DFT results

formula  symmetry  theory  result
tetragonal Ca$_{5}$SbAs$_{2}$  I4/mcm, no. 140  PBE  density 3.46 g/cm^3; decomposition energy (negative if stable) -9 meV atom⁻¹; E$_{coh}$ 3.36 eV atom⁻¹
rhombohedral lithium magnesium bromide (LiMgBr$_{3}$)  R$\bar{3}$, no. 148  r2SCAN+rVV10  density 3.76 g/cm^3; decomposition energy (negative if stable) 23 meV atom⁻¹; E$_{coh}$ 3.28 eV atom⁻¹
tetragonal uranium iridium silicide (UIr$_{2}$Si$_{2}$)  I4/mmm, no. 139  r2SCAN  density 13.64 g/cm^3; decomposition energy (negative if stable) -98 meV atom⁻¹; E$_{coh}$ 6.79 eV atom⁻¹; DOS(E$_{F}$) 0.38 per eV per atom
trigonal TlPO$_{3}$  P$\bar{3}$1c, no. 163  r2SCAN+rVV10  density 6.50 g/cm^3; decomposition energy (negative if stable) 202 meV atom⁻¹; E$_{coh}$ 4.70 eV atom⁻¹
monoclinic nickel cobalt sulfide (NiCoS$_{4}$)  P2$_{1}$/c, no. 14  PBE  density 4.74 g/cm^3; decomposition energy (negative if stable) 57 meV atom⁻¹; E$_{coh}$ 3.97 eV atom⁻¹; DOS(E$_{F}$) 0.53 per eV per atom
tetragonal Pm$_{2}$AsS  I4$_{1}$/amd, no. 141  r2SCAN+rVV10  density 6.65 g/cm^3; decomposition energy (negative if stable) -37 meV atom⁻¹; DOS(E$_{F}$) 0.31 per eV per atom
tetragonal strontium chromium molybdenum oxide (Sr$_{2}$CrMoO$_{5}$)  I4mm, no. 107  r2SCAN  density 5.59 g/cm^3; decomposition energy (negative if stable) 200 meV atom⁻¹; E$_{coh}$ 5.46 eV atom⁻¹; DOS(E$_{F}$) 0.15 per eV per atom
tetragonal iridium beryllium silicide (Ir$_{2}$BeSi)  P4/mmm, no. 123  r2SCAN  density 14.73 g/cm^3; decomposition energy (negative if stable) 103 meV atom⁻¹; E$_{coh}$ 6.32 eV atom⁻¹; DOS(E$_{F}$) 0.25 per eV per atom